Computed values

We ran r2SCAN on PdNiAs (P-62m) and found that its cell volume is 124.0 Å³, its number of atoms in the cell is 9 and its volume per atom is 13.78 Å³. We ran PBEsol on Ta3TiC2Si2 (P3m1) and found that its conventional cell volume is 106.2 Å³ and its number of formula units Z is 1. We ran r2SCAN on Ni2Ir3B3 (nickel iridium boride) (Imm2) and found that its cell volume V is 165.3 Å³, its number of formula units Z is 2 and its volume per atom is 10.33 Å³. When PtB2 (Pmmn) is calculated with LDA, the unit cell volume (6 atoms) is 58.13 Å³. We ran r2SCAN on CaGe2Cl4 (P-3m1) and found that its unit cell volume (7 atoms) is 205.5 Å³ and its volume per atom is 29.35 Å³. When Gd16AgCu15O48 (gadolinium silver copper oxide) (C2/m) is calculated with HSE06, the unit cell volume is 1765 Å³ and the number of formula units Z is 2. When ScFePtGa7 (I4mm) is calculated with r2SCAN, the unit cell volume is 335.2 Å³ and the number of formula units Z is 2. When CdPbSb2 (cadmium lead antimonide) (I-42d) is calculated with PET-OMAD-S (machine-learned potential), the conventional cell volume is 571.3 Å³ and the number of formula units Z is 4. When Cd2SeTe (P-4m2) is calculated with MACE-MPA-0 (machine-learned potential), the unit-cell volume is 133.4 Å³ and the number of formula units Z is 1. When Y2Mn7O10 (Pm) is calculated with r2SCAN+U, the unit cell volume is 260.1 Å³, the number of atoms in the cell is 19 and the volume per atom is 13.69 Å³. We ran r2SCAN on intermetallic ZrCoCuZn (F-43m) and found that its conventional cell volume (Z = 4) is 232.8 Å³. When intermetallic FeIr5 (Cmmm) is calculated with revTPSS, the cell volume V (Z = 2) is 163.2 Å³. We ran PET-OMat-S (machine-learned potential) on Rb3AuI4 (Cmmm) (remark: doubtful: it relaxed to a cell whose proportions differ from the given one's by over 8%) and found that its volume of the unit cell is 887.8 Å³ and its number of atoms in the cell is 16. When Ta4Fe4Bi3Sb (tantalum iron bismuth antimonide) (P-43m) is calculated with MACE-MPA-0 (machine-learned potential), the volume of the conventional unit cell is 212.1 Å³, the number of formula units Z is 1 and the volume per atom is 17.67 Å³. We ran r2SCAN on intermetallic HfIr7 (Fm-3m) and found that its conventional cell volume (32 atoms) is 471.7 Å³. We ran HSE06 on intermetallic K2AuBi (Cmcm) and found that its volume of the unit cell is 580.2 Å³, its number of formula units Z is 4 and its volume per atom is 36.26 Å³. When intermetallic MnNi4 (I4/m) is calculated with r2SCAN, the unit cell volume is 111.1 Å³, the number of formula units Z is 2 and the volume per atom is 11.11 Å³. We ran r2SCAN+D4 on Cs2HgSn3S8 (cesium mercury tin sulfide) (P212121) and found that its unit cell volume (Z = 4) is 1728 Å³ and its volume per atom is 30.86 Å³. When LiOsO3 (lithium osmium oxide) (Pmma) is calculated with r2SCAN, the unit cell volume is 104.5 Å³ and the number of atoms in the cell is 10. We ran MACE-MPA-0 (machine-learned potential) on intermetallic Co3Ru2Cu2 (C2/m) and found that its cell volume (14 atoms) is 169.6 Å³. When intermetallic Zr2TiCo6Sn3 (Immm) is calculated with BEEF-vdW, the cell volume V is 364.7 Å³, the number of atoms in the cell is 24 and the volume per atom is 15.19 Å³. When Ga5AlP4Sb2 (P3m1) is calculated with MS1, the cell volume V (Z = 1) is 278.3 Å³. When CaSi7N10 (Pc) is calculated with r2SCAN, the cell volume (36 atoms) is 425.5 Å³. When RbTl2PaF8 (rubidium thallium protactinium fluoride) (I-4m2) is calculated with r2SCAN, the unit cell volume (Z = 2) is 464.4 Å³.